Task: estimate the r2SCAN meta-GGA result for LuOs2Be3 (#191).
Answer: volume of the unit cell 80.16 Å³ and number of formula units Z 1

Task: estimate the DFT (PBEsol) result for K2TlVSe4 (#121).
Answer: volume of the unit cell 468.1 Å³ and number of formula units Z 2

Task: estimate the r2SCAN meta-GGA result for Ni3Fe2TcO8 (#166).
Answer: volume of the unit cell (hexagonal axes, 42 atoms) 436.0 Å³ and volume per atom 10.38 Å³

Q: What does DFT-LDA give for Ag2SnTiS4 (#31)?
A: The volume of the unit cell (Z = 2) is 358.3 Å³.

Q: What does DFT (PBEsol) give for PtIr2 (#164)?
A: The volume of the unit cell (Z = 1) is 43.18 Å³ and the volume per atom is 14.39 Å³.

Q: What does HSE06 hybrid DFT give for TiGeN2O (Cc)?
A: The volume of the unit cell is 306.7 Å³ and the number of atoms in the cell is 20.

Task: estimate the MACE-MPA-0+D3(BJ) (machine-learned potential) result for Mg2GeO4 (#36).
Answer: volume of the unit cell (28 atoms) 265.3 Å³

Q: What does r2SCAN meta-GGA give for Rh3PbB (#221)?
A: The volume of the unit cell is 72.00 Å³, the number of formula units Z is 1 and the volume per atom is 14.40 Å³.